Ge2H3ICl2 (space group P1)
functional: rev-vdW-DF2
unit cell volume (8 atoms): 183.3 Å³
volume per atom: 22.91 Å³

ZnAl2SeTe3 (space group P1)
functional: PBEsol
unit cell volume: 198.3 Å³
number of atoms in the cell: 7
volume per atom: 28.33 Å³

RbMg3CdP3 (space group Pmm2)
functional: HSE06
unit cell volume (8 atoms): 197.3 Å³

Hf2ZrTiO8 (space group Pm)
functional: SevenNet-0+D3(BJ) (machine-learned potential)
unit cell volume: 135.1 Å³
number of formula units Z: 1

AuGaS2 (space group I-42d)
functional: rev-vdW-DF2
unit cell volume: 345.7 Å³
number of formula units Z: 4

Cd2ZnTe3 (space group I-4m2)
functional: Stillinger-Weber (force field)
unit cell volume (12 atoms): 383.9 Å³

ZnRh3 (space group P-6m2)
functional: r2SCAN
unit cell volume (4 atoms): 54.62 Å³

Y6InBiC2 (space group Fm-3m)
functional: MACE-MPA-0 (machine-learned potential)
unit cell volume: 940.1 Å³
number of atoms in the cell: 40

Mg2HgZnS4 (space group I-42m)
functional: PBEsol
unit cell volume (16 atoms): 356.1 Å³

Hg2CdO2 (space group R-3m)
functional: r2SCAN
unit cell volume (hexagonal axes, 15 atoms): 281.8 Å³

BeSnO3 (space group R-3c)
functional: PBE
unit cell volume (hexagonal axes): 313.5 Å³
number of atoms in the cell: 30

Eu6PoO12 (space group R-3)
functional: r2SCAN
unit cell volume (hexagonal axes, 57 atoms): 840.2 Å³

Sb4SeTe5 (space group C2/m)
functional: r2SCAN
unit cell volume: 679.7 Å³
number of formula units Z: 2

ErOI (space group P4/nmm)
functional: r2SCAN+rVV10
unit cell volume (6 atoms): 138.1 Å³

LaZn2GeN (space group Cmcm)
functional: PET-OMAD-S (machine-learned potential)
unit cell volume (20 atoms): 330.9 Å³

Sr2BeSb2 (space group Cmc2_1)
functional: HSE12s
unit cell volume: 639.7 Å³
number of atoms in the cell: 20

Y2O2Se (space group P-3m1)
functional: r2SCAN
unit cell volume: 86.55 Å³
number of atoms in the cell: 5

BaCrMoTe4 (space group P-1)
functional: r2SCAN
unit cell volume (42 atoms): 1443 Å³

B19′ NiTi
functional: PBEsol
unit cell volume: 53.14 Å³
number of atoms in the cell: 4

NpBi3 (space group Pm-3m)
functional: r2SCAN
unit cell volume (Z = 1): 120.6 Å³

Cd2BeS2Te (space group P3m1)
functional: PET-OMAD-S (machine-learned potential)
unit cell volume (Z = 1): 143.1 Å³

LaPd4Zn (space group Cmmm)
functional: HISS
unit cell volume: 218.7 Å³
number of atoms in the cell: 12

LiPdAu2O4 (space group P42/mmc)
functional: r2SCAN
unit cell volume (16 atoms): 195.4 Å³
volume per atom: 12.21 Å³

In6Se7 (space group P2_1/m)
functional: PET-MAD-S 1.6 (machine-learned potential)
unit cell volume: 682.9 Å³
number of atoms in the cell: 26
volume per atom: 26.26 Å³